Calculated properties

zinc-blende CdTe in F-43m, F on Te's site by HSE06 hybrid DFT -> metastable transition level above valence band (0/-1) 0.98 eV, metastable transition level below conduction band (0/-1) 0.53 eV
zinc-blende indium phosphide in #216, complex of the indium vacancy and a carbon-for-phosphorus substitution (VIn–CP) by HSE06 hybrid DFT (remark: C_P–v_In can rearrange into a lower defect) -> metastable transition level above valence band (-1/-2) 1.01 eV, metastable transition level below conduction band (-1/-2) 0.34 eV, metastable transition level above valence band (-2/-3) 0.88 eV, metastable transition level below conduction band (-2/-3) 0.48 eV